First-principles data

| Formula | Symmetry | System | measured | Functional | Remark | Result |
|---|---|---|---|---|---|---|
| Mo₂Al | P3̄m1 | - | - | r²SCAN | - | plasma frequency 5.95 eV; rms Fermi velocity 6.72 ×10⁵ m/s; resistivity times mean free path 9.75 ×10⁻¹⁶ Ω m²; lowest plasma frequency 5.26 eV; highest plasma frequency 6.26 eV; resistivity times mean free path along best axis 8.95 ×10⁻¹⁶ Ω m² |
| Eu₅Si₃H | I422 | - | - | r²SCAN | metallic, and in good metals electrons carry most of the heat | bulk over shear modulus 1.46; longitudinal sound speed 3.66 km/s; transverse sound speed 2.19 km/s; mean sound speed 2.42 km/s; Debye temperature 246 K; minimum lattice thermal conductivity 0.52 W/(m K) |
| Mg₁₄MnVO₁₆ | P4/mmm | - | - | r2SCAN+U and HSE06 | - | highest polar longitudinal frequency 707 cm-1 |
| Zr₅Ga₂Ge | I4/mcm | - | - | r²SCAN | - | mean Bader basin volume (Zr) 17.9 Å³; mean Bader basin volume (Ga) 22.6 Å³; mean Bader basin volume (Ge) 27.1 Å³ |
| WFe2B3 | Cmcm | - | - | r²SCAN | - | largest atomic moment 2.07 μB; magnetisation 0.00 T; size of the spin polarisation at Fermi level 0.00 %; lead of parallel spins over the best other order -9 meV per magnetic atom |
| KSnBr₂F | P2₁/m | - | - | r2SCAN+rVV10 | - | hole density of states mass 2.6 m_e; effective density of valence states at 300 K 1e+20 per cm³; distance to the next valence band 0.15 eV |
| Sc₂Ni₃Si (0001) | P6₃/mmc | 3 Ni termination above Sc and, on the other side, Sc termination above Si | - | r²SCAN | - | mean surface energy 1.95 J/m²; mean tensile surface stress averaged over directions 1.5 N/m |
| Ti₂InSi | P4/mmm | - | - | GGA-PBEsol | doubtful | mean Fermi velocity 3.365 10⁵ m/s |
| HgZnTe₂ | Pmn2₁ | - | - | r2SCAN and r2SCAN+rVV10 | - | electronic permittivity 10.4; ionic permittivity 5.07; refractive index 3.23; birefringence 0.067; reflectance below the gap 0.278; electronic polarisability 22.6 Å³ per formula unit |
| Mn2SiO6 | P42/mnm | - | - | r2SCAN+U | - | theoretical least direct gap 1.00 eV |
| Sc₂ZrZnC | P4/mmm | - | - | r²SCAN | - | states at the Fermi level per eV per atom of its element (Sc 3d) 0.53; states at the Fermi level per eV per atom of its element (Zr 4d) 0.67; states at the Fermi level per eV per atom of its element (Zn 3d) 0.012; states at the Fermi level per eV per atom of its element (C 2p) 0.046 |
| Ti₃Fe₂Pd | P4/mmm | - | - | MS2 | - | density of states within about 0.4 eV of the Fermi level 0.579 states/eV per atom |
| Pd₅Sn₂ | P4/mmm | - | - | mBEEF | - | density of states within about 0.2 eV of the Fermi level 0.170 states/eV per atom |
| SrMg₂In₄Al | R3̄m | - | - | r²SCAN | - | field gradient Vzz (Sr) -1.35 ×10²¹ V/m²; field gradient's asymmetry (Sr) 0.00; quadrupole coupling size (Sr) 9.93 MHz; highest NQR line (Sr) 1.66 MHz; field gradient Vzz (Mg) 0.48 ×10²¹ V/m²; field gradient's asymmetry (Mg) 0.00 |
| Rb₂LiLuF₆ | Fm3̄m | - | - | r²SCAN | - | distance to the next valence band 0.00 eV |
| Ge₄Te₃Se | R3m | - | - | r2SCAN+rVV10 | - | volume 26.4 Å³ per atom |
| MgMnPt2 | P4/mmm | - | - | r²SCAN | - | states at Fermi level with spin-orbit coupling 0.20 per eV per atom; cohesive energy with spin-orbit coupling 4.60 eV/atom |
| HfSiO4 | I41/amd | - | HfSiO4 (amorphous): band gap 6.0 eV | HSE06 | - | theoretical band gap 7.24 eV |
| Ba₃NiGe₂O₈ | P3̄m1 | - | - | r2SCAN+U | - | magnetic moment 0.00 μB per atom |
| CeCu₄Al₈ | I4/mmm | - | - | r²SCAN | - | log moment slope with log volume 0.66; hydrostatic bulk modulus 109 GPa |
| Sr₅LaMg₂Ag₄ | I4/mmm | - | - | HSE06 | - | density of states within about 0.4 eV of the Fermi level 0.712 states/eV per atom |
| beryllium molybdate | I4̄ | - | - | HSE06 | - | theoretical least direct gap 5.69 eV |
| NiRu2Pt8 | C2/m | - | - | r²SCAN | - | elastic constant (C46) 3.0 GPa |
| Mn₃Pd₁₂Al | P4/mmm | - | - | r²SCAN | - | states at the Fermi level per eV per atom of its element (Mn 3d) 0.23; states at the Fermi level per eV per atom of its element (Pd 4d) 0.88; states at the Fermi level per eV per atom of its element (Al 3p) 0.21 |